Pt2GeSi (space group Pmn21)
functional: DFT-PBE
volume of the unit cell: 129.0 Å³
number of formula units Z: 2